DFT results

* Mg2ZnS3 (Cc), holes: HSE06 with spin–orbit coupling Seebeck coefficient at 300 K (doping 1e+18 per cm³) 639 μV/K, Seebeck coefficient at 300 K (doping 1e+19 per cm³) 441 μV/K, Seebeck coefficient at 300 K (doping 1e+20 per cm³) 254 μV/K, Seebeck coefficient at 300 K (doping 1e+21 per cm³) 104 μV/K